cubic perovskite yttrium monoaluminate (Pm-3m) was studied in DFT-r2SCAN, where its cell volume V (5 atoms) equals 49.88 Å³ and its volume per atom equals 9.977 Å³.

Within r2SCAN+SOC, HfTiOS (P63mc) is found to have a volume of the unit cell of 105.1 Å³, a number of atoms in the cell of 8 and a volume per atom of 13.13 Å³.

Ga2AlSb3 (Imm2) was studied in PET-MAD-S 1.6 (machine-learned potential), where its unit cell volume equals 349.6 Å³ and its number of formula units Z equals 2.

Within r2SCAN+D3(BJ), NbWS2Se2 (Cm) is found to have a conventional cell volume (12 atoms) of 236.6 Å³.

ReInAl2 (I4/mmm) was studied in SevenNet-0 (machine-learned potential), where its unit-cell volume (Z = 2) equals 129.1 Å³ and its volume per atom equals 16.14 Å³.

Within HISS, VTaS4 (P2/c) is found to have a unit cell volume (Z = 2) of 223.6 Å³.

Within r2SCAN+rVV10, CrSi8As7S8 (P1) is found to have a unit-cell volume of 528.0 Å³ and a number of atoms in the cell of 24.

Within DFT-r2SCAN, InGa4Sb5 (Cm) is found to have a unit-cell volume (20 atoms) of 601.5 Å³.

Within MACE-MPA-0 (machine-learned potential), lanthanum yttriate (P3m1) is found to have a unit cell volume of 76.42 Å³ and a number of formula units Z of 1.

Li2BiTaO6 (P2221) was studied in r2SCAN+rVV10, where its cell volume V equals 232.6 Å³ and its number of atoms in the cell equals 20.

Within r2SCAN+rVV10, C6H4PbS2 (P21/c) is found to have a unit cell volume of 667.7 Å³, a number of atoms in the cell of 52 and a volume per atom of 12.84 Å³.

Within r2SCAN+D3(BJ), NbMoSe4 (R3m) is found to have a unit cell volume (hexagonal axes) of 759.3 Å³ and a number of formula units Z of 6.

Within DFT-PBEsol, PdSi4 (Ccce) is found to have a unit-cell volume of 300.3 Å³ and a number of formula units Z of 4.

Within MACE-MPA-0 (machine-learned potential), VFe5Sn2Ge2 (Cm) is found to have a volume of the unit cell of 300.9 Å³ and a number of formula units Z of 2.

Within DFT-HSE06, α-manganic oxide (Pbca) is found to have a unit cell volume (Z = 16) of 834.4 Å³.

Zr2FeIr2CoAl2 (P-4m2) was studied in PET-OMat-S (machine-learned potential), where its cell volume equals 120.7 Å³ and its number of formula units Z equals 1.

InAl3TeSe3 (Cm) was studied in PET-OMat-S+D3(BJ) (machine-learned potential), where its cell volume (16 atoms) equals 435.4 Å³.

Within DFT-r2SCAN, RbSnIO6 (P6322) is found to have a unit cell volume (18 atoms) of 308.5 Å³.

Na2NiF4 (Pbca) was studied in r2SCAN+U, where its volume of the conventional unit cell (28 atoms) equals 343.6 Å³.

Within r2SCAN+rVV10, CsAgHfSe3 (Cmcm) is found to have a volume of the unit cell (Z = 4) of 657.6 Å³.

Within r2SCAN+SOC, HfNi4Ga (Cmmm) is found to have a unit-cell volume of 154.1 Å³, a number of atoms in the cell of 12 and a volume per atom of 12.84 Å³.

Hf2Ti3CN4 (R3m) was studied in DFT-PBE, where its volume of the conventional unit cell (hexagonal axes) equals 318.4 Å³ and its number of atoms in the cell equals 30.

tantalum monosulfide (P-6m2) was studied in DFT-PBEsol, where its unit cell volume (Z = 1) equals 30.00 Å³ and its volume per atom equals 15.00 Å³.

Co2Ir7C (P-3m1) was studied in DFT-r2SCAN, where its unit-cell volume equals 125.9 Å³ and its number of atoms in the cell equals 10.

NbOSe (Cmmm) was studied in MACE-MPA-0 (machine-learned potential), where its volume of the conventional unit cell (12 atoms) equals 202.5 Å³.

Ca2IrRhN2 (Pmmm) was studied in PET-MAD-S 1.6 (machine-learned potential), where its cell volume V (6 atoms) equals 98.22 Å³.

beta-LaSc3B4O12 (R32) was studied in DFT-PBEsol, where its unit cell volume (hexagonal axes, 60 atoms) equals 663.0 Å³.

Within r2SCAN50, Ca3NAs (P63/mmc) is found to have a volume of the unit cell (10 atoms) of 220.0 Å³.

Within DFT-HSE06, NaMnO2 (Pmmn) is found to have a unit cell volume of 86.40 Å³ and a number of formula units Z of 2.

CsAg (Pm-3m) was studied in r2SCAN+rVV10, where its conventional cell volume (2 atoms) equals 81.74 Å³.

W3MoSe6Te2 (Pmm2) was studied in PBE+D3(BJ), where its cell volume V equals 251.9 Å³ and its number of formula units Z equals 1.

Within DFT-r2SCAN, FeNi12Ge3 (P4/mmm) is found to have a cell volume V (Z = 1) of 176.0 Å³ and a volume per atom of 11.00 Å³.